First-principles data

According to r2SCAN, tetragonal InTi<sub>8</sub> [I4/mmm] has a width of the hyperbolic region of 0.00 eV and a ⟨ε<sub>2</sub>^inter⟩ (800–2500 nm) of 46.
At the r2SCAN level, tetragonal Zr<sub>2</sub>MgSc [P4mm] shows a width of the hyperbolic region of 0.00 eV and a ⟨ε<sub>2</sub>^inter⟩ (800–2500 nm) of 45.
At the r2SCAN level, rhombohedral CuNi<sub>2</sub>La [R-3m] shows a width of the hyperbolic region of 0.00 eV and a ⟨ε<sub>2</sub>^inter⟩ (800–2500 nm) of 29.
According to r2SCAN, monoclinic Ga<sub>3</sub>Zn<sub>7</sub> [C2/m] has a width of the hyperbolic region of 0.00 eV and a ⟨ε<sub>2</sub>^inter⟩ (800–2500 nm) of 37.
According to r2SCAN, orthorhombic GaZn<sub>2</sub>Mg<sub>3</sub> [Cmmm] has a width of the hyperbolic region of 0.00 eV and a ⟨ε<sub>2</sub>^inter⟩ (800–2500 nm) of 50.
At the r2SCAN level, Ti2MnPt [P4/mmm] shows a width of the hyperbolic region of 0.00 eV and a ⟨ε<sub>2</sub>^inter⟩ (800–2500 nm) of 42.
At the r2SCAN level, YSc2Mg [P4mm] shows a width of the hyperbolic region of 0.00 eV and a ⟨ε<sub>2</sub>^inter⟩ (800–2500 nm) of 34.
According to r2SCAN, tetragonal Al<sub>3</sub>Mn<sub>2</sub> [I4/mmm] has a width of the hyperbolic region of 0.00 eV and a ⟨ε<sub>2</sub>^inter⟩ (800–2500 nm) of 45.
At the r2SCAN level, rhombohedral Al<sub>7</sub>Ca<sub>6</sub> [R-3m] shows a width of the hyperbolic region of 0.00 eV and a ⟨ε<sub>2</sub>^inter⟩ (800–2500 nm) of 44.
At the r2SCAN level, rhombohedral Ni<sub>3</sub>Sr [R-3m] shows a width of the hyperbolic region of 0.19 eV and a ⟨ε<sub>2</sub>^inter⟩ (800–2500 nm) of 26.
At the r2SCAN level, orthorhombic AgPdLa<sub>2</sub> [Amm2] shows a width of the hyperbolic region of 0.00 eV and a ⟨ε<sub>2</sub>^inter⟩ (800–2500 nm) of 30.
At the r2SCAN level, tetragonal Sn<sub>2</sub>InSr<sub>2</sub> [P4/mnc] shows a width of the hyperbolic region of 0.00 eV and a ⟨ε<sub>2</sub>^inter⟩ (800–2500 nm) of 33.